Computed values

* Mg3PN [Pm-3m]: hybrid DFT (HSE06) calculated electronic band gap 2.5 eV
* Ag2CdGeTe2Se2 [C2]: DFT-PBEsol lowest ω_opt(Γ) (< 0 if imaginary) 27.38 cm-1
* YMg2Sb2 [P-3m1]: r²SCAN+rVV10 width of the energy range where the principal components of Re ε differ in sign 0.70 eV, mean imaginary dielectric constant ε₂ due to interband transitions at wavelengths of 800 to 2500 nm 4.7
* TlCr3S5 [C2/m], at 300 K: DFT (r2SCAN) lattice thermal conductivity along the a axis 1.2 W/(m·K), LTC along the b-axis 6.2 W/(m·K), lattice thermal conductivity along [001] 1.9 W/(m·K)
* GaSbTe [Pnma]: hybrid DFT (HSE06) calculated E_g (direct) 1.71 eV
* SrLaO [C2/m], (001) surface, ending in LaO over Sr, Sr, LaO and LaO: r²SCAN+rVV10 mean tensile surface stress (τ_11 + τ_22)/2 0.0 N/m
* PbAl2O4 [Ama2]: DFT (r2SCAN) wavenumber of the most intense infrared band 805 cm-1, I_IR of the strongest band 597 km/mol, total IR intensity 5010 km/mol, frequency of the highest polar LO mode 950 cm-1
* BaSr(O2)2 [C2/m]: DFT (r2SCAN) elastic constant C46 -3.2 GPa
* Y2NiGe4 [Amm2]: DFT (r2SCAN) electric field gradient V_zz at Ni 1.72 ×10²¹ V/m², EFG asymmetry (Ni) 0.16, modulus of the nickel nuclear quadrupole coupling e²Qq/h 6.75 MHz, max. NQR freq. (Ni) 3.39 MHz
* SnS0.9Te0.1 [Pnma], random alloy: hybrid DFT (HSE06) calculated electronic band gap 1.1 eV
* EuMnH5 [Pnma]: DFT (r2SCAN) heat of formation -0.4 eV/atom
* Cs2RbSn2F7 [C2/m]: r²SCAN shifted to the HSE06 gap zero-frequency electronic refractive index 1.62, clamped-ion dielectric permittivity ε(∞) 2.62, optical constant n at 589 nm 1.65, long-wavelength birefringence 0.035, birefringence Δn at 589 nm 0.043, Abbe number V_d 25
* Cs2PbCl6 [Fm-3m], electrons: r²SCAN with spin–orbit coupling thermopower at 900 K for a doping level of 1e+18 cm⁻³ -550 μV/K, thermopower at 900 K for a doping level of 1e+19 cm⁻³ -353 μV/K, thermopower at 900 K for a doping level of 1e+20 cm⁻³ -170 μV/K, thermopower at 900 K for a doping level of 1e+21 cm⁻³ -45 μV/K
* C26H16CuN4O4 [P-1]: r²SCAN+rVV10 elastic constant C11 27.2 GPa, elastic constant C12 31.7 GPa, elastic constant C13 18.4 GPa, elastic constant C22 52.9 GPa, elastic constant C23 8.4 GPa, elastic constant C33 41.2 GPa
* thiogallate-type CdAl2S4, at 300 K: DFT (r2SCAN) third- to second-order force ratio F_3/F_2 in percent at classical thermal displacements 18, percentage of the inverse lifetime of heat-carrying phonons due to four-phonon collisions 8, percentage contribution of tunneling to thermal conductivity 1
* AlSiP3 [Pnma]: DFT (r2SCAN) electron effective mass along the a axis 0.22 m₀, electron effective mass along c 0.38 m₀, effective mass of electrons along the crystallographic b axis 0.41 m₀